Simulation summary

| Crystal | Space group | Theory | Unit cell volume (4 atoms) [Å³] |
|---|---|---|---|
| TaMo | Cmmm | CHGNet 0.3.0 (machine-learned potential) | 68.14 |